Simulation summary

Ti$_4$C$_3$Sb (C2/m) by r²SCAN -> volume of the unit cell 201.9 Å³, number of formula units Z 2
Hf3SnO8 (I212121) by r²SCAN -> volume of the conventional unit cell 663.5 Å³, number of atoms in the cell 48
In$_6$PAs$_2$Sb$_3$ (P3m1) by r2SCAN+D4 -> unit cell volume (Z = 1) 371.9 Å³
GaSn$_2$Br$_5$ (P2$_1$/c) by r2SCAN+rVV10 -> unit cell volume (32 atoms) 973.1 Å³
LaPdGe (I4$_1$md) by PBEsol -> unit-cell volume 269.2 Å³, number of formula units Z 4, volume per atom 22.43 Å³
Re$_3$Si (Fm-3m) by PBEsol -> unit cell volume (Z = 4) 223.0 Å³, volume per atom 13.94 Å³
La$_2$AlLuO$_6$ (Pm) by PBEsol -> cell volume (Z = 1) 162.4 Å³
Ti3SiSe8 (C2/m) by GFN1-xTB (tight binding) -> unit cell volume (24 atoms) 454.8 Å³
TiFe3Al2 (P4/mmm) by EAM (force field) -> unit-cell volume (Z = 1) 82.49 Å³
Mg4Ag3Ga (P4/mmm) by PBEsol -> volume of the unit cell (Z = 1) 143.3 Å³, volume per atom 17.91 Å³
Au by SevenNet-0 (machine-learned potential) -> unit cell volume 72.58 Å³, number of atoms in the cell 4, volume per atom 18.14 Å³
K$_2$MgCl$_2$Br$_2$ (I4/mmm) by vdW-DF-cx -> unit cell volume 408.4 Å³, number of formula units Z 2
TiMo$_7$ (C2/m) by LDA -> unit cell volume 239.4 Å³, number of atoms in the cell 16
Cd$_5$ZnSe$_2$S$_2$Te$_2$ (Cm) by PET-MAD-S 1.6+D3(BJ) (machine-learned potential) -> unit cell volume (24 atoms) 672.0 Å³, volume per atom 28.00 Å³
Fe$_3$CoPtNi (P4mm) by AM05 -> cell volume V 70.39 Å³, number of atoms in the cell 6
CdCN$_2$ (C2/m) by LDA -> cell volume V 99.52 Å³, number of atoms in the cell 8, volume per atom 12.44 Å³
SrAg$_2$ZnIn (Imm2) by r²SCAN -> volume of the unit cell (10 atoms) 234.0 Å³
Bi$_4$GeS$_7$ (P-3m1) by HSE06+D3 -> conventional cell volume (12 atoms) 285.2 Å³, volume per atom 23.77 Å³
Rb$_4$Hf$_5$O$_{12}$ (P-3m1) by r²SCAN -> unit cell volume (Z = 1) 308.1 Å³
MgRuO$_4$ (Pnc2) by r²SCAN -> unit cell volume 125.9 Å³, number of formula units Z 2, volume per atom 10.49 Å³
CrAs (P6$_3$/mmc) by r²SCAN -> unit cell volume 66.84 Å³, number of atoms in the cell 4
Heusler HoPd2Sn by r²SCAN -> volume of the unit cell (16 atoms) 303.8 Å³, volume per atom 18.99 Å³
Li$_4$HgN$_2$ (R-3m) by PBEsol+U -> unit cell volume (hexagonal axes) 229.9 Å³, number of formula units Z 3
V5InC2 (Immm) by r²SCAN -> conventional cell volume 192.3 Å³, number of formula units Z 2